Simulation summary

Compound; Symmetry; Theory; Daylight transmittance of a metal's 10 nm film by DMFT [%]; Paramagnet's gap in DMFT's optics [eV]; Weight of the conductivity under 0.5 eV by DMFT, as a share of the bands' [%]; Absorption coefficient at 5000 nm by DMFT [per μm]; Reflectance at 5000 nm by DMFT [%]; Solar absorptance of a flat surface by DMFT [%]
ZrCoGe; Pnma; r²SCAN+DMFT at 600 K with a fixed double counting; 28; 0.0; 96; 19.3; 78; 48.8